Computed values

CdP2 (Pna21) was studied in DFT-r2SCAN, where its total spin moment equals 0.00 μB/formula unit.
Sn₂ZnRh₄Fe (P4/mmm) was studied in DFT-PBEsol (remark: not the ground state), where its total spin moment equals 3.91 μB/formula unit.
Pd₇Co₂Nb₂Zr (Pmmn) was studied in DFT-PBE, where its total spin moment equals 0.46 μB/formula unit.
AlZnAu (Fddd) was studied in DFT-r2SCAN, where its net magnetic moment equals 0.00 μB/formula unit.
Within DFT-r2SCAN, FeV (Pm3̄m) (remark: doubtful) is found to have a net moment m per formula unit of 0.84 μB.
TiCF₇ (I4/mmm) was studied in r2SCAN+U+rVV10 (remark: the magnetic order is undecided), where its total magnetic moment equals 1.00 μB/formula unit.
CoFe₇ (I4/mmm) was studied in DFT-HSE06, where its total spin moment equals 21.45 μB per formula unit.
Within r2SCAN+U+rVV10, CrNaCl₃ (I4/mcm) is found to have a magnetic moment of 0.00 μB/formula unit.
BiSiTe₃ (R3̄) was studied in r2SCAN+rVV10, where its total spin moment equals 0.00 μB/formula unit.
Within DFT-HSE06, Cu₃MoS₄ (Imm2) (remark: another spin order may be lower) is found to have a total spin moment per formula unit of 1.00 μB.
Ag₂SiP₂ (I4̄2d) was studied in DFT-r2SCAN, where its magnetic moment equals 0.00 μB per formula unit.
RbSr3Cu11CoO16 (Cm) was studied in DFT-HSE06 (remark: the magnetic order is undecided), where its total magnetic moment equals 1.00 μB/formula unit.
MnCuSr₂O₃Se (P4/nmm) was studied in DFT-HSE06 (remark: another spin order may be lower), where its total magnetic moment per formula unit equals 4.06 μB.
ReVS₄ (Pnma) was studied in r2SCAN+rVV10, where its total magnetic moment equals 0.00 μB per formula unit.
Within DFT-HSE06, AgAs₂O₆ (C2/m) is found to have a total spin moment of 0.00 μB per formula unit.
Within DFT-HSE06, Ru₂DyBP (Cmcm) (remark: another spin order may be lower) is found to have a net moment m per formula unit of 5.01 μB.
Within DFT-r2SCAN, TiCu₃LiSe₄ (P4̄3m) is found to have a magnetic moment of 0.00 μB/formula unit.
Pt3AuSb8 (R-3) was studied in DFT-r2SCAN, where its total magnetic moment equals 0.00 μB per formula unit.
YSb₃Te₆ (R3m) was studied in r2SCAN+D4, where its net moment m per formula unit equals 0.00 μB.
Within DFT-HSE06, Ni₉FeMn₂ (P3̄m1) is found to have a magnetic moment per formula unit of 17.28 μB.
Within DFT-r2SCAN, CuIrB (Fdd2) is found to have a magnetic moment per formula unit of 0.00 μB.
WZrTe₄ (C2/m) was studied in r2SCAN+rVV10, where its net magnetic moment equals 0.00 μB per formula unit.
Y₂PbTe₄ (C2/m) was studied in r2SCAN+rVV10, where its net magnetic moment equals 0.00 μB/formula unit.
Within MVS, C₁₂H₁₂Br₂Cl₂CuN₂ (P1̄) is found to have a net magnetic moment of 1.00 μB/formula unit.
Within DFT-r2SCAN, AuYGe (P6₃mc) is found to have a magnetic moment per formula unit of 0.00 μB.
Zr2V4Ga3N3 (C2/c) was studied in DFT-r2SCAN, where its magnetic moment equals 0.00 μB per formula unit.
NiCoHoB₂ (I4̄m2) was studied in DFT-PBEsol (remark: 4f moments left out), where its magnetic moment equals 0.00 μB per formula unit.
Zn₃Cs₂Se₄ (Ibam) was studied in DFT-r2SCAN, where its net magnetic moment equals 0.00 μB/formula unit.
Within DFT-r2SCAN, Zn₄Zr₅ (I4/mmm) is found to have a magnetic moment per formula unit of 0.00 μB.
Within v2-sregTM, VHf₂S₂Se₄ (P3̄m1) (remark: another spin order may be lower) is found to have a magnetic moment per formula unit of 1.04 μB.
Au₂Li₇N₃ (R3̄m) was studied in DFT-r2SCAN, where its total magnetic moment per formula unit equals 0.00 μB.
Within DFT-PBE, rock-salt titanium nitride is found to have a magnetic moment of 0.00 μB per formula unit.